Computed values

orthorhombic intermetallic Ba2SrIr (Immm)
functional: r2SCAN+rVV10
magnetic moment: 0.00 Bohr magnetons per atom

Sr2Sb (P4/nmm)
functional: r2SCAN+rVV10
magnetic moment: 0.00 Bohr magnetons per atom

monoclinic potassium lithium manganese oxide KLiMnO2 (C2/m)
functional: r2SCAN+U
magnetic moment: 0.00 Bohr magnetons per atom

rhombohedral Rb2GaTe3O12 (R-3m)
functional: r²SCAN
magnetic moment: 0.06 Bohr magnetons per atom

UPu4S10 (I4/m)
functional: r²SCAN
magnetic moment: 1.20 Bohr magnetons per atom

cubic manganese silicide Mn11Si5 (Pm-3m)
functional: r²SCAN
magnetic moment: 0.06 Bohr magnetons per atom

rhombohedral cesium manganese zirconium oxide Cs2MnZr3O8 (R3m)
functional: r2SCAN+U
magnetic moment: 0.00 Bohr magnetons per atom

trigonal BiGaTeO6 (P-31c)
functional: r²SCAN
magnetic moment: 0.00 Bohr magnetons per atom